DFT results

Ga4AlSb5 in Cm was studied in GGA-PBEsol (remark: doubtful: it relaxed to a cell whose proportions differ from the given one's by over 8%), where its volume of the unit cell equals 574.3 Å³, its number of atoms in the cell equals 20 and its volume per atom equals 28.71 Å³. Ta7V in Pmmm was studied in GGA-PBEsol, where its volume of the unit cell (8 atoms) equals 137.1 Å³. Within rVV10, AlCuNbNi in P6_3mc is found to have a volume of the unit cell (8 atoms) of 114.4 Å³. GaAlSb2 in P-4m2 was studied in AM05, where its volume of the unit cell equals 115.8 Å³, its number of atoms in the cell equals 4 and its volume per atom equals 28.96 Å³. BaCa2Ag9 in R-3m was studied in r²SCAN, where its volume of the unit cell (hexagonal axes, Z = 3) equals 801.7 Å³ and its volume per atom equals 22.27 Å³. PtZn2Ga in P63/mmc was studied in PET-OMat-S (machine-learned potential), where its volume of the unit cell (Z = 2) equals 129.6 Å³ and its volume per atom equals 16.21 Å³. Within PET-MAD-S 1.6 (machine-learned potential), C2KLaO6 in Cm is found to have a volume of the unit cell of 268.2 Å³ and a number of atoms in the cell of 20. CaCd3F8 in Pm-3m was studied in BEEF-vdW, where its volume of the unit cell (12 atoms) equals 170.5 Å³. Within r²SCAN, Be3Mo in R-3m is found to have a volume of the unit cell (hexagonal axes, 36 atoms) of 346.7 Å³. Within r²SCAN, MgMnSTe in P4/mmm (remark: not the ground state) is found to have a volume of the unit cell (4 atoms) of 87.47 Å³. Within GGA-PBE, AlGeLa in I4_1md is found to have a volume of the unit cell (12 atoms) of 284.0 Å³. Within r²SCAN, Cd4B6O12Te in I-43m is found to have a volume of the unit cell of 523.5 Å³ and a number of atoms in the cell of 46.